Simulation summary

With DFT (PBEsol), we obtain for Au5Ag4 [I4/mmm] a conventional cell volume (18 atoms) of 302.1 Å³.
With DFT (PBEsol), we obtain for Sr3CaS4 [Pm-3m] a conventional cell volume of 205.0 Å³ and a number of formula units Z of 1.
With DFT (r2SCAN), we obtain for AgAl6 [R-3] a conventional cell volume (hexagonal axes, 21 atoms) of 341.0 Å³.
Calculations on Cd2SeS [#115] with LAK yield a conventional cell volume (4 atoms) of 113.8 Å³.
With DFT (PBEsol), we obtain for Pb6Sn4Se4TeS5 [Pm] a conventional cell volume of 534.3 Å³ and a number of formula units Z of 1.
With PW91, we obtain for Li2TaNbO6 [#146] a conventional cell volume (hexagonal axes) of 327.2 Å³ and a number of formula units Z of 3.
With DFT (r2SCAN), we obtain for ThBeGe [#194] a conventional cell volume (Z = 2) of 117.4 Å³ and a volume per atom of 19.57 Å³.
With HSEsol, we obtain for Ba2InGa3 [#8] a conventional cell volume (12 atoms) of 317.2 Å³ and a volume per atom of 26.43 Å³.
Calculations on CaMg3S4 [#121] with DFT (r2SCAN) yield a conventional cell volume (Z = 2) of 393.1 Å³.
Calculations on Cs2AgInCl6 double perovskite [Fm-3m] with SevenNet-0 (machine-learned potential) yield a conventional cell volume of 1221 Å³ and a number of atoms in the cell of 40.
Calculations on Ta2IrCo5 [#38] with DFT (PBEsol) yield a conventional cell volume (16 atoms) of 194.5 Å³.
Calculations on V3Fe3Co2 [#115] with MACE-MPA-0 (machine-learned potential) yield a conventional cell volume (8 atoms) of 95.66 Å³ and a volume per atom of 11.96 Å³.
With r2SCAN+rVV10, we obtain for HfTiRuPtSb2 [Cc] a conventional cell volume (24 atoms) of 479.7 Å³.
Calculations on LaBi2Sb2 [Cmcm] with DFT (PBEsol) yield a conventional cell volume of 582.4 Å³ and a number of formula units Z of 4.
With vdW-DF3-opt2, we obtain for Mo2CSi [#31] a conventional cell volume of 102.7 Å³ and a number of atoms in the cell of 8.
With r2SCAN+D3(BJ)-ATM, we obtain for Rb3K3OTe2 [#42] a conventional cell volume of 1252 Å³, a number of formula units Z of 4 and a volume per atom of 34.78 Å³.
Calculations on GeHfO3 [#221] with DFT (r2SCAN) yield a conventional cell volume of 67.87 Å³ and a number of atoms in the cell of 5.
Calculations on Ni2GeSi [#26] with PET-OMat-S (machine-learned potential) yield a conventional cell volume of 103.1 Å³ and a number of formula units Z of 2.
With DFT (PBE), we obtain for W3MoGe2Si6 [#12] a conventional cell volume of 338.2 Å³ and a number of formula units Z of 2.
With DFT (r2SCAN), we obtain for Zr3VN [#12] a conventional cell volume of 355.7 Å³ and a number of formula units Z of 4.
Calculations on Bi4TeSe3S2 [#8] with rev-vdW-DF2 yield a conventional cell volume of 578.6 Å³ and a number of formula units Z of 2.
With EAM (force field), we obtain for PtPdCo3 [#44] a conventional cell volume (Z = 2) of 126.5 Å³ and a volume per atom of 12.65 Å³.
With r2SCAN+rVV10, we obtain for rock-salt RaSe [Fm-3m] a conventional cell volume of 315.1 Å³ and a number of atoms in the cell of 8.
Calculations on LiAgC2 [P-6m2] with r2SCAN+D4 yield a conventional cell volume (Z = 1) of 64.24 Å³ and a volume per atom of 16.06 Å³.